DFT results

Within HSE06 hybrid DFT, the (11-20) face of Al3O3(PO4) in No. 160 (top layer AlO, then O, from the bulk band edges) is found to have a surface ionization energy of 9.0 eV.